DFT results

At the r2SCAN shifted to the HSE06 gap level, Ba2 Ca1 Cu3 F14 in C2/c shows a refractive index at 589 nm (at 3° from b) of 4.29, a refractive index at 589 nm (at 36° from c) of 3.83 and a refractive index at 589 nm (at 38° from a) of 1.68.
At the DFT (r2SCAN) level, L10 CoPt (remark: metallic, and in good metals electrons carry most of the heat) shows an electronic thermal conductivity by Wiedemann Franz at 300 K (PBEsol) of 190 W/(m K), a bulk over shear modulus of 2.34, a longitudinal sound speed of 4.78 km/s, a transverse sound speed of 2.49 km/s, a mean sound speed of 2.79 km/s, a Debye temperature of 350 K and a minimum lattice thermal conductivity of 0.97 W/(m K).
According to r2SCAN+rVV10 shifted to the HSE06 gap, Br1 Cl8 Pa2 in C2/m has a refractive index at long wavelengths of 2.17, an electronic permittivity of 4.72, a refractive index at 589 nm of 1.79, a birefringence at long wavelengths of 0.839, a birefringence at 589 nm of 0.468 and an onset of direct absorption at 1 per μm of 0.85 eV.
At the revPBE+D3 level, phenakite-type dilithium molybdate (remark: of the electrons alone, at long wavelengths) shows a refractive index of 1.69 and a birefringence of 0.00416.
At the r2SCAN+rVV10 level, Bi2 Rh1 Sr1 in P4/nmm shows a width of hyperbolic range of 0.61 eV and a mean interband ε2 from 800 to 2500 nm of 19.
At the DFT (r2SCAN) level, Li2 Np1 S6 Tl3 in C2/m shows a hole mass (at 4° from [101]) of 0.58 m_e, a hole mass (along b) of 1.3 m_e and a hole mass (at 11° from [10−1]) of 2.4 m_e.
At the hybrid DFT (HSE06) level, Ba2 Bi1 In1 S5 in Cmc2₁ shows a formation energy of -1.38 eV per atom.
At the DFT (r2SCAN) level, Ir2 Pd1 Rh3 in P4/mmm shows a mean interband ε2 from 800 to 2500 nm of 94.